First-principles data

Na₂TiN₂ in C2/c, no. 15 was studied in r²SCAN, where its M_tot per f.u. equals 0.00 μ_B.
Sc48AgZn7Ga8C16 in Fm-3m was studied in r²SCAN, where its M_tot per f.u. equals 3.34 μ_B.